With OFR2, we obtain for ZnFe3S4 [P-43m, cubic] (remark: not the ground state; doubtful) a unit-cell volume (Z = 1) of 120.9 Å³ and a volume per atom of 15.11 Å³.
With r²SCAN+rVV10, we obtain for SrCd3O4 [Pm-3m, cubic] a volume of the unit cell of 110.8 Å³ and a number of atoms in the cell of 8.
With GGA-PBE, we obtain for YScAl4N6 [Cm, monoclinic] a volume of the conventional unit cell of 245.1 Å³ and a number of atoms in the cell of 24.
With PET-OMat-S (machine-learned potential), we obtain for Al4In2P3As3 [Cm, monoclinic] a cell volume (24 atoms) of 573.8 Å³ and a volume per atom of 23.91 Å³.
With LDA, we obtain for AlBr2 [C2/m, monoclinic] (remark: doubtful: it relaxed to a cell whose proportions differ from the given one's by over 8%) a unit cell volume (12 atoms) of 355.0 Å³.
Calculations on Sr3Ir4Sn4 [I-43m, cubic] with r²SCAN yield a conventional cell volume (Z = 2) of 533.9 Å³.
Calculations on CoNi5Si3 [I-4m2, tetragonal] with HSE12s yield a unit cell volume of 211.6 Å³ and a number of atoms in the cell of 18.
With GGA-PBEsol, we obtain for dinickel boride [I4/mcm, tetragonal] a unit cell volume of 102.0 Å³ and a number of atoms in the cell of 12.